Formula, Symmetry, Method, Result, measured
L21 AlCo2Nb, -, r2SCAN, modulus of elasticity in shear 111 GPa; modulus of elasticity 281 GPa, -
barium actinium sulfide BaAcS2, "R-3m, No. 166", r2SCAN, modulus of elasticity in shear 33 GPa; modulus of elasticity 83 GPa, -
La3NiZn, C2/m, r2SCAN, modulus of elasticity in shear 11.1 GPa; modulus of elasticity 30.8 GPa; Poisson's ratio (μ) 0.39; crystal density 6.90 g/cm^3; bulk modulus 44.9 GPa; universal anisotropy index A^U 2.2, -
As4S5, "P2_1/m, No. 11", r2SCAN+rVV10, modulus of elasticity in shear 8.5 GPa; modulus of elasticity 21.3 GPa; Poisson's ratio (μ) 0.25; crystal density 3.36 g/cm^3; bulk modulus 14.2 GPa; universal anisotropy index A^U 0.64, density 3.385 g/cm³ (uzonite)
AgMg2GaTe4, I-42m, r2SCAN+rVV10, modulus of elasticity in shear 14.5 GPa; modulus of elasticity 39.1 GPa; Poisson's ratio (μ) 0.35; crystal density 4.81 g/cm^3; bulk modulus 43.0 GPa; universal anisotropy index A^U 0.86, -
gadolinium bismuth oxide Gd3BiO7, "Cmcm, No. 63", r2SCAN, modulus of elasticity in shear 78.3 GPa; modulus of elasticity 201 GPa; Poisson's ratio (μ) 0.28; crystal density 8.35 g/cm^3; bulk modulus 153 GPa; universal anisotropy index A^U 0.02, -
AuFO2Sr2, "R-3m, No. 166", r2SCAN, modulus of elasticity in shear 12.6 GPa; modulus of elasticity 35.2 GPa; Poisson's ratio (μ) 0.40; crystal density 6.14 g/cm^3; bulk modulus 53.1 GPa; universal anisotropy index A^U 0.48, -
ScMgCuAg intermetallic, "F-43m, No. 216", r2SCAN, modulus of elasticity in shear 35.6 GPa; modulus of elasticity 93.5 GPa; Poisson's ratio (μ) 0.31; crystal density 5.71 g/cm^3; bulk modulus 83.9 GPa; universal anisotropy index A^U 0.90, -